Simulation summary

C<sub>8</sub>H<sub>6</sub>Cl<sub>2</sub>HgN<sub>4</sub> in P2/c | r2SCAN+rVV10 | conventional cell volume 487.6 Å³ | number of atoms in the cell 42
Ge<sub>3</sub>N<sub>8</sub>Zr<sub>3</sub> in R3 | vdW-DF-C09 (remark: doubtful: it relaxed to a cell whose proportions differ from the given one's by over 8%) | volume of the conventional unit cell (hexagonal axes, 42 atoms) 526.8 Å³
AlAs<sub>4</sub>Ga<sub>2</sub>In in R3m | PBE+D4 | unit cell volume (hexagonal axes) 584.6 Å³ | number of formula units Z 3
La2NiSi in R3m | AM05 | unit-cell volume (hexagonal axes, Z = 3) 258.1 Å³
BiGaNa in C2/m | DFT-PBEsol | unit cell volume (Z = 4) 341.1 Å³
CaF<sub>12</sub>Sb<sub>2</sub> in P-1 | DFT (LDA) | cell volume V (15 atoms) 198.7 Å³
GaRu<sub>3</sub> in P6<sub>3</sub>/mmc | PET-OMat-S (machine-learned potential) | conventional cell volume 112.2 Å³ | number of atoms in the cell 8
HgO<sub>5</sub>Si<sub>2</sub> in P-1 | r2SCAN0 | unit cell volume 966.4 Å³ | number of atoms in the cell 64